Computed values

## LiAu5Si [P4/mmm]
r2SCAN results
unit cell volume: 118.9 Å³
number of atoms in the cell: 7